Computed values

crystal; symmetry; method; α_V/3 (300 K) [×10⁻⁶ K⁻¹]; thermodynamic Grüneisen parameter γ_th at 300 K; constant-pressure heat capacity at 300 K [J/(mol K)]; S at 298.15 K [J/(mol K)]
cubic La4P3Te; Pm-3m; DFT-PBEsol; 10.01; 1.603; 194.64; 290.80